Calculated properties

r²SCAN+rVV10 gives ordered Cs0.5Na0.5SnI3 (space group #146) an energy above hull (E_hull) of 54 meV/atom, an E_coh of 2.69 eV atom⁻¹, a D_calc of 4.37 g cm⁻³ and a SOC-corrected formation energy of -0.915 eV atom⁻¹.
r²SCAN+rVV10 predicts that AuKCsP (space group #11) has an energy above hull (E_hull) of 14 meV/atom, an E_coh of 2.84 eV atom⁻¹, a D_calc of 5.41 g cm⁻³ and a SOC-corrected formation energy of -0.568 eV atom⁻¹.
r²SCAN+U gives SnNiLi2O4 (space group #119) an energy above hull (E_hull) of 12 meV/atom, a D_calc of 5.56 g cm⁻³ and a SOC-corrected formation energy of -1.895 eV atom⁻¹.
r²SCAN+rVV10 gives ScTlK2Cl6 (space group #146) an energy above hull (E_hull) of 49 meV/atom, an E_coh of 3.80 eV atom⁻¹, a D_calc of 2.94 g cm⁻³ and a SOC-corrected formation energy of -2.151 eV atom⁻¹.
r²SCAN+rVV10 predicts that V2TiCrO10 (space group #115) has an energy above hull (E_hull) of 88 meV/atom, an E_coh of 5.73 eV atom⁻¹ and a D_calc of 3.41 g cm⁻³.
r2SCAN predicts that Li3NaGeO4 (space group #88) has an energy above hull (E_hull) of 0.0 meV/atom, an E_coh of 4.42 eV atom⁻¹ and a D_calc of 3.10 g cm⁻³.
r²SCAN+rVV10 predicts that PuZnKSe3 (space group #63) has an energy above hull (E_hull) of 18 meV/atom, an E_coh of 3.89 eV atom⁻¹, a D_calc of 5.84 g cm⁻³ and a SOC-corrected formation energy of -1.466 eV atom⁻¹.
r²SCAN+rVV10 gives GaAg5Br8 (space group #119) an energy above hull (E_hull) of 78 meV/atom, an E_coh of 2.69 eV atom⁻¹ and a D_calc of 4.72 g cm⁻³.
r2SCAN gives SrTiF6 (space group R-3) an energy above hull (E_hull) of 13 meV/atom, an E_coh of 5.38 eV atom⁻¹ and a D_calc of 3.05 g cm⁻³.
r²SCAN+U gives RbKPuF6 (space group P-31c) an energy above hull (E_hull) of 88 meV/atom and a D_calc of 4.09 g cm⁻³.
r²SCAN+rVV10 predicts that CaAg2InCl8 (space group P2/m) has an energy above hull (E_hull) of 37 meV/atom, an E_coh of 3.23 eV atom⁻¹ and a D_calc of 3.60 g cm⁻³.
r2SCAN predicts that RuRaTeO6 (space group #149) has an energy above hull (E_hull) of 0.0 meV/atom, an E_coh of 4.69 eV atom⁻¹, a D_calc of 6.36 g cm⁻³ and a SOC-corrected formation energy of -1.671 eV atom⁻¹.
r²SCAN+rVV10 gives LiHF (space group #69) an energy above hull (E_hull) of 58 meV/atom, an E_coh of 3.69 eV atom⁻¹ and a D_calc of 1.79 g cm⁻³.
r²SCAN+rVV10 predicts that C10H13BrN2O4 (space group #4) has an energy above hull (E_hull) of 299 meV/atom, an E_coh of 4.61 eV atom⁻¹ and a D_calc of 1.69 g cm⁻³.
r2SCAN gives chopinite Mg3(PO4)2 (space group P21/c) an energy above hull (E_hull) of 53 meV/atom, an E_coh of 5.47 eV atom⁻¹ and a D_calc of 3.16 g cm⁻³. As measured, it has a density of 2.74 g/cm³ (farringtonite, measured specific gravity).
r2SCAN predicts that NiLa3GeS7 (space group #1) has an energy above hull (E_hull) of 15 meV/atom, an E_coh of 5.18 eV atom⁻¹ and a D_calc of 4.67 g cm⁻³.